DFT results

Formula & Symmetry & Functional & Remark & Net magnetic moment [μB per formula unit] \\
\hline
trigonal Cu$_{3}$RuLi$_{3}$ & P$\bar{3}$, #147 & r2SCAN & the magnetic order is undecided & 0.00 \\
orthorhombic MoMnN$_{2}$ & Pbcm, #57 & r2SCAN & - & 0.00 \\
orthorhombic Al$_{5}$Be$_{2}$Si$_{2}$As$_{9}$ & C222$_{1}$, #20 & HSE06 & - & 0.00 \\
triclinic Ta$_{9}$Zr$_{4}$C$_{11}$ & P1, #1 & r2SCAN & - & 0.00 \\